| Crystal | Space group | Functional | Bare Drude plasma energy [eV] | Smallest principal Drude plasma energy ħω_p [eV] | Lowest plasmon energy ħω_pl [eV] | Solar absorptivity of the opaque material [%] | VLT (10 nm film) [%] | Width of the hyperbolic frequency range [eV] |
|---|---|---|---|---|---|---|---|---|
| AsIrLa | I4_1md | DFT (r2SCAN) | 3.05 | 2.69 | 14.37 | 52 | 27 | 0.00 |
| As2CoHf3Ti3 | P-62m | DFT (r2SCAN) | 3.16 | 1.95 | 18.68 | 45 | 29 | 0.00 |